Calculated properties

| Crystal | Symmetry | Functional | Proportion of the positive part of the thermal expansion coefficient α at 300 K cancelled by phonons with Grüneisen parameter γ < 0, from the r2SCAN functional [%] | Lowest linear thermal expansion coefficient in any direction at 300 K (r2SCAN) [ppm/K] | Maximum directional CTE α_max (r2SCAN, 300 K) [ppm/K] |
|---|---|---|---|---|---|
| Ga2SiO5 | No. 58 | r2SCAN meta-GGA | 4 | -1.7 | 16.2 |